Simulation summary

[r2SCAN+rVV10] Nb2Mn3Si in R-3m: volume of the conventional unit cell (hexagonal axes) = 242.6 Å³, number of formula units Z = 3
[HISS] Sc10Sb5As3Se2 in Pm: unit-cell volume = 455.3 Å³, number of formula units Z = 1
[DFT (PBEsol)] Ti6AuIn in Pm-3: unit-cell volume = 133.0 Å³, number of formula units Z = 1
[r2SCAN meta-GGA] Ta3PdNi2 in P4/mmm: unit cell volume = 88.26 Å³, number of formula units Z = 1
[r2SCAN+rVV10] LiBaBi2Br in P4/nmm: cell volume = 306.0 Å³, number of atoms in the cell = 10
[HISS] Y6Zn3AlGa2 in Immm: unit-cell volume (Z = 2) = 549.2 Å³
[SevenNet-l3i5 (machine-learned potential)] RuNi2Cu2 in C2/m: cell volume (10 atoms) = 117.4 Å³, volume per atom = 11.74 Å³
[r2SCANh] CaCo4O5 in Pbcn: volume of the conventional unit cell = 502.4 Å³, number of atoms in the cell = 40, volume per atom = 12.56 Å³
[r2SCAN meta-GGA] ZrOs2Zn in Fm-3m: cell volume = 249.8 Å³, number of formula units Z = 4, volume per atom = 15.61 Å³
[DFT (PBEsol)] alpha-cristobalite GeO2: unit cell volume = 179.2 Å³, number of atoms in the cell = 12, volume per atom = 14.93 Å³
[MS-B86bl] ScCo3Al4 in Im-3m: conventional cell volume (16 atoms) = 216.6 Å³
[r2SCAN+rVV10] RbLaIn2Cl6 in R3: volume of the conventional unit cell (hexagonal axes, Z = 3) = 982.2 Å³
[PET-OMat (a learned potential that was trained on PBE), at its own relaxed structure and not DFT's] α-Li3N: volume of the conventional unit cell (4 atoms) = 44.20 Å³, volume per atom = 11.05 Å³
[r2SCAN+U] Sr3CuO4F in P4/mbm: unit cell volume = 256.0 Å³, number of atoms in the cell = 18, volume per atom = 14.22 Å³
[DFT (PBE)] Sm2Sc2Ni7Si2 in Pbam: cell volume = 402.5 Å³, number of atoms in the cell = 26
[MACE-MPA-0+D3(BJ) (machine-learned potential)] HfZr5Si2O16 in I-4m2: volume of the unit cell (48 atoms) = 518.3 Å³
[r2SCAN meta-GGA] LaMgCu2Zn2 in P-3m1: unit cell volume (6 atoms) = 111.8 Å³
[GAM] rocksalt GaN: cell volume V (Z = 4) = 79.96 Å³
[r2SCAN meta-GGA] AgCuBi in I4/mmm: cell volume V (12 atoms) = 242.1 Å³
[r2SCAN meta-GGA] ThVN3 in R3m: unit cell volume (hexagonal axes, 15 atoms) = 178.0 Å³
[DFT (PBE)] Li4CaCdGe2 in R-3m: conventional cell volume (hexagonal axes, 24 atoms) = 433.6 Å³, volume per atom = 18.07 Å³
[HSE06 hybrid DFT] Co7Ge3Si in P-6m2 (remark: doubtful): unit-cell volume (Z = 1) = 137.5 Å³
[r2SCAN+U] wolframite-type NiMoO4: volume of the conventional unit cell (Z = 2) = 127.6 Å³
[r2SCAN+rVV10] PbPtI6 in C2/c: conventional cell volume = 1203 Å³, number of formula units Z = 4
[DFT (PBE)] cubic BaTiO3 in Pm-3m: unit-cell volume (5 atoms) = 65.32 Å³
[r2SCAN meta-GGA] V4CuNi3 in Fmm2: volume of the conventional unit cell = 377.8 Å³, number of formula units Z = 4
[rev-vdW-DF2] W2Sn3SSe9 in P3m1: unit-cell volume = 353.9 Å³, number of formula units Z = 1
[r2SCAN meta-GGA] Nb3Ru in Cmmm: unit cell volume (Z = 2) = 135.2 Å³
[DFT (PBEsol)] Cd6SSeTe4 in P-3m1: conventional cell volume = 300.3 Å³, number of formula units Z = 1, volume per atom = 25.03 Å³
[r2SCAN+U] cryolite-type Na3CuF6: volume of the conventional unit cell = 238.6 Å³, number of formula units Z = 2, volume per atom = 11.93 Å³
[r2SCAN+rVV10] SbTeBr in Pnma: cell volume V (12 atoms) = 393.2 Å³, volume per atom = 32.77 Å³
[SCAN] ZnSi3 in P-6m2: cell volume V = 56.87 Å³, number of atoms in the cell = 4